1. tetragonal BaRu2Ga2C (P4/mmm, #123): r2SCAN shear modulus 81.8 GPa, Young's modulus 196 GPa, Poisson ratio 0.20, density 7.82 g/cm³, hydrostatic bulk modulus 90.7 GPa, universal anisotropy index 0.96
2. hexagonal Ca5(O2)(PO4)3 (P6_3/m, #176): r2SCAN nearest neighbours (O–O) 1.31 Å, nearest neighbours (P–O) 1.54 Å, nearest neighbours (Ca–O) 2.33 Å
3. triclinic C24H12Br6 (P-1, #2): TASK calculated smallest direct gap 1.606 eV
4. ScHfTaO6 (P42nm), neutral Ta vacancy, 36-atom cell, from the pure elements: optB88-vdW (remark: doubtful: it includes the strain energy of another functional's geometry) formation energy 18.1 eV
5. TiFeAl5 (P4/mmm): r2SCAN permittivity at 633 nm (ε1) 0.98, permittivity at 633 nm (ε2) 19
6. rhombohedral Li5Ti8O16 (R-3m, #166): r2SCAN least plasma energy over polarisations 1.91 eV, ratio of the second-greatest to the greatest of the three principal plasma energies 1, share of sunlight that a flat surface absorbs 71 %, transmittance of daylight through a film 200 nm thick 77 %, plasmonic quality −ε1/ε2 at 555 nm 0.00, reflectance at 555 nm 4 %
7. trigonal K2HgF6 (P-3m1, #164): r2SCAN nearest neighbours (Hg–F) 2.08 Å, nearest neighbours (K–F) 2.77 Å
8. ThVO4F (C2/m): r2SCAN energy above hull 0.0 meV/atom, cohesive energy 6.71 eV/atom, density 5.27 g/cm³, formation energy with spin-orbit coupling -3.442 eV/atom
9. tetragonal CaIn2Bi (I-4m2, #119): r²SCAN+rVV10 quadrupole coupling size (Bi) 111 MHz, highest NQR line (Bi) 18.6 MHz
10. monoclinic Co7Pt3 (C2/m, #12): r2SCAN sizes of spin moments (with spin-orbit coupling, Pt) 0.36 μB, net spin moment (with spin-orbit coupling) 14.97 μB per formula unit
11. orthorhombic Li2SrCrN3 (Pbca, #61): r2SCAN energy above hull 0.0 meV/atom, cohesive energy 4.19 eV/atom, density 3.72 g/cm³
12. trigonal SnSb4Se7 (P-3m1, #164): r²SCAN+rVV10 vibrational free energy (50 K) 18 meV/atom, vibrational free energy (100 K) 10 meV/atom, vibrational free energy (200 K) -19 meV/atom, vibrational free energy (298 K) -60 meV/atom, vibrational free energy (600 K) -231 meV/atom, vibrational free energy (1000 K) -517 meV/atom